Calculations on Sc2ZrSi2 (P4/mbm) with r2SCAN yield a color coordinate L* of 72, a redness (a*) of -1, a b* of 1 and a CIELAB chroma of 1.
With r²SCAN with spin–orbit coupling, we obtain for electrons as charge carriers in YScTeO6 (P-31c) a Seebeck coefficient at 900 K and a carrier concentration of 1e+18 cm⁻³ of -782 μV K⁻¹, a Seebeck coefficient at 900 K and a carrier concentration of 1e+19 cm⁻³ of -584 μV K⁻¹, a Seebeck coefficient at 900 K and a carrier concentration of 1e+20 cm⁻³ of -386 μV K⁻¹ and a Seebeck coefficient at 900 K and a carrier concentration of 1e+21 cm⁻³ of -191 μV K⁻¹.
With r²SCAN+rVV10, we obtain for Pm-3m NdB6(111) on Pm-3m BaNbO3(111) an interfacial work of separation of 2.98 J/m^2, a minimum atom–atom distance between film and substrate of 2.42 angstrom and a work function of NdB6 minus that of BaNbO3 of 0.04 eV.
Calculations on MgMnGeO4 (Pnma) with r²SCAN+U and HSE06 yield an ω_LO,max of 845 cm⁻¹.
Calculations on Y4Se3S (Pm-3m) (no spin) with r²SCAN+rVV10 yield a volumetric mass density of 5.64 g/cc, an atomisation energy per atom of 5.65 eV per atom and a density of states at the Fermi level of 0.482 per eV per atom.
Calculations on Fe3Rh3Pt2 (Pmmm) with r2SCAN yield an orbital-resolved DOS at E_F for Fe 3d (eV⁻¹ per Fe atom) of 0.48, an orbital-resolved DOS at E_F for Rh 4d (eV⁻¹ per Rh atom) of 0.80 and an orbital-resolved DOS at E_F for Pt 5d (eV⁻¹ per Pt atom) of 0.37.
Calculations on Rb2Tm2NpS6 (C2/m) with r²SCAN+rVV10 yield a nearest-neighbour Np–S distance of 2.70 angstrom, a nearest-neighbour Tm–S distance of 2.70 angstrom and a nearest-neighbour Rb–S distance of 3.32 angstrom.
Calculations on BaCaTh10P12 (P63/mmc) with r2SCAN yield a K_0 of 97 GPa.